{"formula": "Ca2Zn3Sn6", "sg": "Cmcm", "xc": "r2SCAN meta-GGA", "bulk modulus [GPa]": 51}